Crystal & Symmetry & Theory & Remark & Result \\
\hline
ZnGa2Te4 & P-42m & r2SCAN + spin-orbit coupling & The undoped crystal's own electrons and holes change the coefficient by 10 μV/K or more up to 10¹⁸ per cm³ at 900 K, and the second set's often at heavier doping and lower temperature too. Those values hang on the gap, and on giving electrons and holes the same relaxation time. r2SCAN usually makes a gap too narrow. HSE06 gives these bands a gap of 1.08 eV & number density of carriers of each sign without doping at 600 K 2e+16 cm⁻³; number density of carriers of each sign without doping at 900 K 5.3e+17 cm⁻³ \\
BaSrPdO3 & No. 12 & r2SCAN + spin-orbit coupling & The undoped crystal's own electrons and holes change the coefficient by 10 μV/K or more up to 10¹⁹ per cm³ at 600 K and up to 10²⁰ at 900 K, and the second set's often at heavier doping and lower temperature too. Those values, of which some even have their sign reversed, hang on the gap, and on giving electrons and holes the same relaxation time. r2SCAN usually makes a gap too narrow. HSE06 gives these bands a gap of 2.01 eV & number density of carriers of each sign without doping at 300 K 2.8e+15 cm⁻³; number density of carriers of each sign without doping at 600 K 1.7e+18 cm⁻³; number density of carriers of each sign without doping at 900 K 1.8e+19 cm⁻³ \\
In2AlN3 & No. 36 & r2SCAN + spin-orbit coupling & - & number density of carriers of each sign without doping at 900 K 1.4e+16 cm⁻³ \\
ordered W0.5Mo0.5S2 & No. 164 & HSE06 + spin-orbit coupling & - & number density of carriers of each sign without doping at 900 K 3.2e+16 cm⁻³ \\